When cubic hafnium cobalt boride Hf2Co6B (Fm-3m) is calculated with DFT (r2SCAN), the states at Fermi level with spin-orbit coupling is 0.31 per eV per atom and the cohesive energy with spin-orbit coupling is 5.41 eV/atom.
When hexagonal BaMo6S3Te3 (P-6) is calculated with r2SCAN+rVV10, the electrons per atom (filled shells, Ba 5p) is 6.0, the band centre from the Fermi level (filled shells, Ba 5p) is -14.35 eV, the electrons per atom (filled shells, Mo 4d) is 5.2, the band centre from the Fermi level (filled shells, Mo 4d) is -3.19 eV, the electrons per atom (filled shells, Te 5s) is 1.8 and the band centre from the Fermi level (filled shells, Te 5s) is -12.01 eV.
When monoclinic O13S4Sr (C2/c) is calculated with r2SCAN + spin-orbit coupling, the valence spin splitting is 0.00 meV, the valence spin splitting coefficient α is 0.00 eV Å, the conduction spin splitting is 0.00 meV and the conduction spin splitting coefficient α is 0.00 eV Å.
When Rh2TiGa (I4/mmm) is calculated with DFT (r2SCAN), the bulk modulus is 218 GPa.
We ran r2SCAN+rVV10 with HSE06 band edges on RuAl(110) bonded to Zr-terminated SrZrO3(101) and found that its electron barrier is 2.30 eV.
We ran DFT (r2SCAN) on rhombohedral zinc gallium selenide Zn3Ga2Se6 (R3) and found that its bulk modulus is 46 GPa.
We ran r2SCAN+rVV10 with HSE06 band edges on Be(0001) bonded to AlN(10−10) and found that its electron barrier is 3.13 eV.
When tetragonal manganese iridium oxide MnIrO4 (I4_1md) (temperature: 300, mass of: Ir, mass: 55.0) is calculated with Boltzmann equation in r2SCAN, with Ir's mass set to 55, the mean width of the phonons, as a share of their frequency, at 300 K by the Boltzmann equation in r2SCAN, with one element's mass changed is 0.50 %, the share of the lattice thermal conductivity that is tunnelling between modes at 300 K by the Boltzmann equation in r2SCAN, with one element's mass changed is 1.00 %, the share of the heat-carrying phonons' scattering that is by four-phonon collisions at 300 K by the Boltzmann equation in r2SCAN, with one element's mass changed is 2.0 % and the free path beyond which half of the heat is carried at 300 K by the Boltzmann equation in r2SCAN, with one element's mass changed is 113.8 nm.
We ran DFT (r2SCAN) on orthorhombic CaAu2Zn5 intermetallic (Immm) and found that its mean Bader basin volume (Ca) is 14.2 Å³, its mean Bader basin volume (Au) is 25.5 Å³ and its mean Bader basin volume (Zn) is 15.8 Å³.
We ran DFT (r2SCAN) on BaCu6P4 (I4/mmm) and found that its states at the Fermi level per eV per atom of its element (Ba 5d) is 0.24, its states at the Fermi level per eV per atom of its element (Cu 3d) is 0.24 and its states at the Fermi level per eV per atom of its element (P 3p) is 0.66.
When orthorhombic BaNi intermetallic (Cmcm) is calculated with DFT (r2SCAN), the mean Bader basin volume (Ba) is 38.4 Å³ and the mean Bader basin volume (Ni) is 28.5 Å³.
When cubic MgZrPdZn intermetallic (F-43m) is calculated with DFT (r2SCAN), the density of states within about 0.2 eV of the Fermi level is 0.477 states/eV per atom and the mean Fermi velocity is 4.225 10⁵ m/s.